Simulation summary

| Crystal | Symmetry | Theory | Remark | Result |
|---|---|---|---|---|
| Al4N3P | P-6m2, No. 187 | LDA | doubtful: it relaxed to a cell whose proportions differ from the given one's by over 8% | cell volume V (Z = 1) 133.8 Å³ |
| LiCo2Sn6 | P4/mbm, No. 127 | GGA-PBE | - | cell volume V (Z = 2) 355.7 Å³ |
| CaCdSn | P63mc, No. 186 | r²SCAN | - | cell volume V (Z = 2) 158.8 Å³; volume per atom 26.46 Å³ |
| 2H-WSe2 | P63/mmc | LDA | - | cell volume V (Z = 2) 116.7 Å³ |